CsSrTaSe4 [P21/m] | r2SCAN+rVV10 | modulus of the strontium nuclear quadrupole coupling e²Qq/h: 28.4 MHz | highest zero-field quadrupole resonance frequency of the Sr nuclei: 4.65 MHz | EFG Vzz (Ta): -7.82 ×10²¹ V/m² | EFG asymmetry (Ta): 0.69 | modulus of the tantalum nuclear quadrupole coupling e²Qq/h: 599 MHz | highest zero-field quadrupole resonance frequency of the Ta nuclei: 122 MHz
La2SbTe [P4/mmm, tetragonal] | r2SCAN+rVV10 (remark: metallic, and in good metals electrons carry most of the heat) | κe at 300 K (Wiedemann–Franz, r2SCAN): 31 W/m-K | B/G ratio: 1.86 | longitudinal speed of sound: 4.01 km s⁻¹ | transverse sound velocity: 2.24 km s⁻¹ | mean sound speed: 2.50 km s⁻¹ | θ_Debye: 229 K | glass limit of κ_lat: 0.45 W/m-K
La6Fe9Al5 [I4/mcm, tetragonal] | r2SCAN | average atomic basin volume of lanthanum from Bader analysis: 27.9 Å³ | average atomic basin volume of iron from Bader analysis: 15.3 Å³ | average atomic basin volume of aluminum from Bader analysis: 21.8 Å³
PrCrTeO6 [P-31c, trigonal], at 600 kelvin | r2SCAN+U | ω at 50% κph accumulation: 75 1/cm | ω at 90% κph accumulation: 318 1/cm
orthorhombic chromium(III) vanadate [Cmcm, orthorhombic] | r2SCAN+U | average electron effective mass: 2.80 mₑ
K2HOBr(100) surface [P21/m, monoclinic], 6.3 Å thin film | HISS+SOC | computed bandgap: 5.29 eV
Li2YScCO2 [R3m, rhombohedral] | r2SCAN (remark: without LO-TO splitting) | maximum zone-center phonon frequency (no LO-TO splitting): 681 1/cm
RbK3Na4S4 [I4mm, tetragonal], under +1.8% shear between [100] and [001] | AM05 | computed bandgap: 2.48 eV
ZB indium monoarsenide, point defect Bi_In, at the defect's most favorable μ limit | r2SCAN+rVV10 with HSE06 band edges (remark: further charges may be stable) | formation energy in the +2 charge state with the Fermi level at the valence band maximum: 0.66 eV | formation energy in the +1 charge state with the Fermi level at the valence band maximum: 0.69 eV
Ba2SrAl2Si2 [Immm, orthorhombic] | r2SCAN | Ba-5d N(EF) per eV per Ba atom: 0.44 | Sr-4d N(EF) per eV per Sr atom: 0.45 | Al-3p N(EF) per eV per Al atom: 0.21 | Si-3p N(EF) per eV per Si atom: 0.11
CuCo4AlSe8 [F-43m, cubic] | r2SCAN | maximum squared thickness-shear coupling factor: 0.1 % | highest transverse thin-film piezoelectric coefficient e31,f: 0.08 C/m2 | energy-harvesting figure of merit FOM_max: 0.05 GPa
RhSn [P213], (210) surface | r2SCAN | surface energy: 1.18 J m⁻²
pyrochlore lutetium stannate, point defect Mg_Lu, at the defect's most favorable μ limit | r2SCAN with HSE06 band edges | E_form (EF at midgap): 0.99 eV
Fd-3m YNi2 (110)/I-42m Cu2ZnGeSe4 (101) | r2SCAN+rVV10 (remark: this method failed a lab check: work of separation) | work of separation: 2.96 J m⁻²
SrMg5Sb4 [P-3m1, trigonal] | HSE06 | computed minimum direct band gap: 1.83 eV | computed SOC-corrected band gap: 0.71 eV | computed direct band gap with SOC: 1.74 eV
La2PdAu [P21/m, monoclinic] | r2SCAN | elastic stiffness C44: 18.4 GPa | elastic stiffness C55: 9.4 GPa | elastic stiffness C66: 21.1 GPa | elastic stiffness C15: 1.2 GPa | elastic stiffness C25: 6.6 GPa | elastic stiffness C35: -3.2 GPa
Cs2CePa2Se6 [C2/m, monoclinic] | HSE06 | computed bandgap: 0.00 eV
Ti4Fe3RuAl8 [P-43m, cubic] | WC (remark: doubtful: it includes the strain energy of another functional's geometry) | enthalpy of mixing ΔH_mix from the F-43m end members TiRuAl2 and TiFeAl2: 2.816 meV per atom
CsRb3K2As2 [P3m1, trigonal], uniaxial [0001] strain of -2% | rev-vdW-DF2 | density of states within about 0.2 eV of the Fermi energy: 0.678 states/eV per atom
Zr3Pd3Sb4 [I-43d, cubic], at 300 kelvin | r2SCAN | κph: 2.1 W/m-K | lattice thermal conductivity without isotope scattering: 2.1 W/m-K | κph with boundary scattering for 100 nm grains: 1.5 W/m-K | lattice contribution to the thermal diffusivity: 1.1 mm²/s | CV: 1.91 MJ/(m³ K) | Cv-weighted anharmonic phonon linewidth as % of frequency: 1.1
Sr2HfSnO6 [P21/c, monoclinic], electron carriers | HSE06 + SOC | peak τ-scaled power factor σS²/τ at 300 K: 6.1 ×10¹⁰ W/(m K² s) | peak τ-scaled power factor σS²/τ at 600 K: 21 ×10¹⁰ W/(m K² s) | peak τ-scaled power factor σS²/τ at 900 K: 39 ×10¹⁰ W/(m K² s)
Cs2Tl2TeSe2 [C2/m, monoclinic] | r2SCAN+rVV10 | first-neighbor distance r(Tl–Se): 2.90 Å | first-neighbor distance r(Tl–Te): 2.94 Å | first-neighbor distance r(Cs–Se): 3.72 Å
Ga3PAs2 [P-3m1] | HSE06 | computed bandgap: 0.00 eV
Ti3NbCo4Ni2Al2 [Cm] | r2SCAN | mean separation ⟨d⟩ between titanium and its 8 closest neighbors: 2.529 Å | mean separation ⟨d⟩ between niobium and its 8 closest neighbors: 2.556 Å